Computed values

P2Se5 (space group P2_1/c), r2SCAN+rVV10 optimized structure by HSE06 → theoretical direct gap Eg^dir 1.98 eV
Cu2CoTe3 (space group C2/m) by r2SCAN → unscreened plasma energy of the conduction electrons 2.61 eV, lowest unscreened intraband plasma energy over electric-field directions 1.55 eV, ħω of the lowest plasmon 16.92 eV, solar-weighted absorptance of an optically thick sample 52 %, visible light transmittance of a 10 nm film 38 %, width of the hyperbolic region 0.00 eV
Ge4SSe3, Te substituting for Se (site 1 of 2) in a sheet, 16.7% Te by HSEsol → IP 4.47 eV
amorphous Si86Al7Y7 oxynitride with 14% N by a learned potential → density ρ 2.586 g cm⁻³, atomic number density 72.008 atoms/nm³, mean cation co-ordination number 4.153
V2Pd9Sb (space group P4/mmm), antimony-121 Mössbauer spectra by r2SCAN → Sb isomer shift relative to InSb 0.76 mm/s
Cs2U2PuTe6 (space group C2/m) by r²SCAN+rVV10 → first-neighbor distance r(U–Te) 3.11 Å, first-neighbor distance r(Pu–Te) 3.14 Å, first-neighbor distance r(Cs–Te) 3.80 Å
BaFe2Al9 (space group P6/mmm) by r2SCAN → per-axis rms displacement of Ba atoms from equilibrium at 298 K 0.111 Å, per-axis rms displacement of Fe atoms from equilibrium at 298 K 0.067 Å, per-axis rms displacement of Al atoms from equilibrium at 298 K 0.087 Å
Ca2FeAl2Si3O13 (space group P21/m) by r²SCAN+U → formation energy per atom -3.02 eV atom⁻¹
Rb2Se2 (space group P-62m), mobile holes (h⁺) by r²SCAN + spin-orbit coupling (remark: The undoped crystal's own electrons and holes change the coefficient by 10 μV/K or more up to 10¹⁹ per cm³ at 900 K, and the second set's often at heavier doping and lower temperature too. Those values hang on the gap, and on giving electrons and holes the same relaxation time. r2SCAN usually makes a gap too narrow. HSE06 gives these bands a gap of 1.74 eV) → 900 K Seebeck coefficient when doped to 1e+18 carriers per cubic centimeter 107 μV/K, 900 K Seebeck coefficient when doped to 1e+19 carriers per cubic centimeter 581 μV/K, 900 K Seebeck coefficient when doped to 1e+20 carriers per cubic centimeter 397 μV/K, 900 K Seebeck coefficient when doped to 1e+21 carriers per cubic centimeter 205 μV/K
Ta(O2)F5 (space group Imm2) by r²SCAN+rVV10 shifted to the HSE06 gap → n (E ∥ a, λ = 589 nm) 1.50, refractive index along the b axis at 589 nm 1.50, refractive index for 589 nm light polarised parallel to the c-axis 1.51
Zr3Cu6Ga5 (space group Immm) by r2SCAN → ε2 at 0.5 eV excluding the intraband (Drude) term 71, ε2 at 0.75 eV excluding the intraband (Drude) term 48, ε2 at 1 eV excluding the intraband (Drude) term 36, ε2 at 1.25 eV excluding the intraband (Drude) term 32, ε2 at 1.5 eV excluding the intraband (Drude) term 22, ε2 at 2 eV excluding the intraband (Drude) term 19
Pb6O4(BO3)(NO3) (space group Pmmn) by r²SCAN+rVV10 → distance to the convex hull 0.0 meV per atom, cohesive energy of the solid 4.58 eV atom⁻¹, density ρ 7.84 g cm⁻³, heat of formation with spin-orbit effects included -1.261 eV atom⁻¹